Computed values

Si(111)/Mo₃Si interface, with segregated Ga by r2SCAN with HSE06 band edges (remark: this method failed its lab check) => barrier height ΦBn 0.48 eV, barrier height ΦBp 0.64 eV
tetragonal Co₂B(101) contact on cubic GaP(110) by r2SCAN+rVV10 with HSE06 band edges (remark: this method failed a lab check: a barrier's change between two metals on one substrate) => barrier height ΦBn 1.23 eV, barrier height ΦBp 0.978 eV